Compound, Symmetry, Functional, Result, observed
Y2Rh, Pnma, r²SCAN, dip position in the reflection spectrum 610 nm; R_min at the reflectivity dip 46 %, -
SrCa₂S₃, "P3̄m1, trigonal", MACE-MPA-0+D3(BJ) (machine-learned potential), lowest zone-center optical phonon frequency (negative if imaginary) 103.6 cm-1, -
AcMgON, "Pca2₁, orthorhombic", r²SCAN, average net Bader charge per Mg atom 1.71 e; average net Bader charge per Ac atom 1.99 e; average net Bader charge per O atom -1.67 e; average net Bader charge per N atom -2.02 e, -
bixbyite lutetium sesquioxide, -, revPBE, rigidity modulus μ of the isotropic aggregate 67.6 GPa; isotropic modulus of elasticity E 175 GPa; aggregate Poisson's ratio 0.292; elastic stiffness coefficient c11 219 GPa; elastic stiffness coefficient c12 100 GPa; elastic stiffness coefficient c13 100 GPa, "shear modulus 69.31 GPa (Mn2O3 type, polycrystal, 293 K, 96% dense, resonance), Young's modulus 204 GPa, Poisson's ratio 0.287 (293 K)"